r2SCAN + spin-orbit coupling gives n-type carriers in hexagonal WMo3Te2S6 [#187] (remark: The undoped crystal's own electrons and holes change the coefficient by 10 μV/K or more up to 10²⁰ per cm³ at 300 K, up to 10²⁰ at 600 K and up to 10²¹ at 900 K, and the second set's often at heavier doping and lower temperature too. Those values, of which some even have their sign reversed, hang on the overlap, and on giving electrons and holes the same relaxation time. r2SCAN can close a real gap) a Seebeck coefficient (1e+18 cm⁻³ doping, 900 K) of -2 μV/K, a Seebeck coefficient (1e+19 cm⁻³ doping, 900 K) of -3 μV/K, a Seebeck coefficient (1e+20 cm⁻³ doping, 900 K) of -16 μV/K and a Seebeck coefficient (1e+21 cm⁻³ doping, 900 K) of -70 μV/K.
r²SCAN gives tetragonal Lu2FeCoC2 [#132] an atomic volume of 15 Å3/atom.
r²SCAN predicts that orthorhombic LaCo2SiC [#63] has an orbital-resolved DOS at E_F for La 5d (eV⁻¹ per La atom) of 0.22, an orbital-resolved DOS at E_F for La 4f (eV⁻¹ per La atom) of 0.043, an orbital-resolved DOS at E_F for Co 3d (eV⁻¹ per Co atom) of 0.50, an orbital-resolved DOS at E_F for Si 3p (eV⁻¹ per Si atom) of 0.13 and an orbital-resolved DOS at E_F for C 2p (eV⁻¹ per C atom) of 0.17.
r²SCAN predicts that hexagonal TiMnAs [#189] (remark: the magnetic order is undecided) has a maximum local magnetic moment of 3.03 Bohr magnetons, a saturation magnetisation μ_0M_s of 0.20 T, a magnitude of the spin polarisation P at the Fermi energy of 7 % and an energy of the lowest non-ferromagnetic order relative to the ferromagnetic state of -32 meV per magnetic atom.